tetragonal Pd5Cu2Ag [I4/mmm] by r2SCAN → resistivity times mean free path along worst axis 10.4 ×10⁻¹⁶ Ω m²